Ag₂HgGeTe₂S₂ (space group C2) by r²SCAN+rVV10 → zz component of the Ag electric-field-gradient tensor in its principal axis system -8.03 ×10²¹ V/m², EFG asymmetry parameter η at the Ag site 0.53
CdZn₂S₃ (space group Cc), S antisite on the Zn site, site 4a at 0.0 0.25 0.5 by r²SCAN with HSE06 band edges → zero-phonon line for hole capture in charge state -1 1.81 eV, Franck–Condon shift for hole capture at charge -1 1.04 eV, emission peak energy for radiative hole capture in charge state -1 0.76 eV, emission linewidth at 300 K for hole capture by the -1 charge state 0.56 eV
Th2Co2Au (space group Cmmm) by r2SCAN → absorption cross section per particle volume (C_abs/V) for a small sphere immersed in water, 400 to 700 nm 13 μm²/μm³, absorption cross section per particle volume (C_abs/V) for a small sphere immersed in water, 700 to 1350 nm 4.2 μm²/μm³
Cu₂ZnSiSe₂S₂ (space group P1), temperature: 300 by Boltzmann equation in r²SCAN → average κL at 300 K (BTE, r2SCAN) 5.01 W/(m K), lattice thermal conductivity along the least conductive direction at 300 K (r2SCAN) 4.86 W/(m K), r2SCAN anisotropy ratio (max/min) of the lattice thermal conductivity κL at 300 K 1.09, mean phonon Γ/ω (r2SCAN, 300 K) 2.5 %, wave-like tunneling fraction of the lattice thermal conductivity at 300 K from the Boltzmann transport equation with r2SCAN 1.93 %
Ag₂BeGeS₄ (space group I4̄) by GW (G0W0 from r²SCAN) → calculated min. direct gap 2.80 eV, quasiparticle weight at the valence band maximum 0.77, Z_CBM 0.79, calculated Eg (with SOC) 2.79 eV, calculated Eg^dir (with SOC) 2.79 eV
LaInO₃(112̄0) surface (space group P6₃/mmc), outermost layer LaInO₃, subsurface LaInO₃, from the bulk band edges by r2SCAN → surface electron affinity 2.89 eV
TlSeS₂ (space group P1) by r²SCAN+rVV10 shifted to the HSE06 gap → long-wavelength limit of the optical refractive index n∞ 2.74, high-frequency dielectric constant ε∞ 7.53, index of refraction at 589 nm 3.58, birefringence in the long-wavelength limit 0.255, double refraction for 589 nm light 1.078, direct absorption edge (α = 1 μm⁻¹) 1.95 eV
BAl₃P₃As (space group Pm) by GFN1-xTB (tight binding) → frequency of the lowest Γ-point optical mode (negative values denote imaginary frequencies) 54.97 cm-1
La₃Au₂Sn₄ (space group C2/m) by HSEsol → DOS within ~0.2 eV of EF 0.413 states/eV per atom
α-PtO₂ (space group P6₃mc), Cl on the O site, site 2b at 1/3 2/3 0.39, in equilibrium with the phases into which the crystal would decompose by r²SCAN+rVV10 with HSE06 band edges (remark: further charges may be stable) → E_form at the VBM (q = +1) 0.98 eV, E_form at the VBM (q = 0) 2.99 eV
MgVRh2 (space group P4/mmm) by r²SCAN+SOC → V orbital moment for magnetization along the a axis 0.003 μB
RbUO₂(NO₃)₃ (space group R3̄c), Rb–U antisite pair, charge: 0 by r2SCAN → formation energy of a close antisite pair 8.57 eV